DFT results

Within LDA, 3R-MoS₂ in R3m, no. 160 (pressure: 2 GPa) is found to have a wavenumber of the lowest-lying optical phonon at the Brillouin zone centre (negative if imaginary) of 295.9 cm-1. Within r2SCAN, Zr2TaNbGe2 in Immm (+3% biaxial strain in the (001) plane) is found to have a wavenumber of the lowest-lying optical phonon at the Brillouin zone centre (negative if imaginary) of 108.2 cm-1. Within r2SCAN, AsLiSr in P4/nmm, no. 129 is found to have a wavenumber of the lowest-lying optical phonon at the Brillouin zone centre (negative if imaginary) of 91.77 cm-1. AlAs₂Ga₂InSb₂ in Cm, no. 8 was studied in PBE0+SOC, where its wavenumber of the lowest-lying optical phonon at the Brillouin zone centre (negative if imaginary) equals 50.48 cm-1. Al₂Se₅ in I4/m, no. 87 (biaxially strained by -0.5% in the (001) plane) was studied in r2SCAN+D3(BJ)-ATM, where its wavenumber of the lowest-lying optical phonon at the Brillouin zone centre (negative if imaginary) equals 102.6 cm-1, its average electronic part of the relative permittivity equals 8.620, its static refractive index n(0) averaged over directions equals 2.936 and its extraordinary minus ordinary refractive index equals -0.760. Within HSE06, Al₂AsSb in P-4m2, no. 115 (+2.4% (001) biaxial strain, out-of-plane dimension fixed) is found to have a wavenumber of the lowest-lying optical phonon at the Brillouin zone centre (negative if imaginary) of 91.37 cm-1. Within HSE06, BaMg₂Ni₃ in P4/mmm, no. 123 is found to have a wavenumber of the lowest-lying optical phonon at the Brillouin zone centre (negative if imaginary) of 46.37 cm-1. Cu₂Ga₃ in P-3m1, no. 164 was studied in r2SCAN, where its wavenumber of the lowest-lying optical phonon at the Brillouin zone centre (negative if imaginary) equals 85.51 cm-1. Al₂RuTi in F-43m, no. 216 was studied in r2SCAN, where its wavenumber of the lowest-lying optical phonon at the Brillouin zone centre (negative if imaginary) equals 193.8 cm-1, its average lattice thermal conductivity at 300 K equals 14.73 W m⁻¹ K⁻¹ and its mean phonon thermal conductivity κph at 300 K, excluding phonon-isotope scattering equals 15.19 W m⁻¹ K⁻¹. In₂Sb₂Yb in P-3m1, no. 164 (at the lattice parameters of YbCd₂Sb₂) was studied in MACE-MPA-0 (machine-learned potential), where its wavenumber of the lowest-lying optical phonon at the Brillouin zone centre (negative if imaginary) equals 48.26 cm-1. Within r2SCAN, Au₃Nb in P4/nmm, no. 129 (at the lattice parameters of VAu₃) is found to have a wavenumber of the lowest-lying optical phonon at the Brillouin zone centre (negative if imaginary) of -128.7 cm-1. ZrAuAl in P63/mmc (+3% uniaxial strain along [11-20], other dimensions held) was studied in HSEsol, where its wavenumber of the lowest-lying optical phonon at the Brillouin zone centre (negative if imaginary) equals -117.8 cm-1.